{"formula": "orthorhombic AgAu5Zn2", "sg": "Pbam, orthorhombic", "xc": "r²SCAN", "σ_abs/V for a small spherical nanoparticle in water at λ = 400–700 nm [μm²/μm³]": 26, "σ_abs/V for a small spherical nanoparticle in water at λ = 700–1350 nm [μm²/μm³]": 1.3}